[r2SCAN+U and HSE06] LaMnO6SnSr (P1, triclinic): largest squared electromechanical coupling factor for thickness-shear vibration = 0.4 %, largest effective transverse piezoelectric coefficient of a clamped film = 0.39 C m⁻², maximum thin-film energy harvesting figure of merit = 0.87 GPa
[r2SCAN+rVV10 and r2SCAN] Ga2Te3 (Imm2, orthorhombic): largest squared electromechanical coupling factor for thickness-shear vibration = 1.2 %, largest effective transverse piezoelectric coefficient of a clamped film = 0.10 C m⁻², maximum thin-film energy harvesting figure of merit = 0.09 GPa
[DFT-r2SCAN] Cu2InAlS4 (I-4): largest squared electromechanical coupling factor for thickness-shear vibration = 1.5 %, largest effective transverse piezoelectric coefficient of a clamped film = 0.26 C m⁻², maximum thin-film energy harvesting figure of merit = 0.8 GPa
[r2SCAN and PBEsol+U] C2FeN7Sr6 (P2_12_12, orthorhombic): largest squared electromechanical coupling factor for thickness-shear vibration = 4.5 %, largest effective transverse piezoelectric coefficient of a clamped film = 0.50 C m⁻², maximum thin-film energy harvesting figure of merit = 1.8 GPa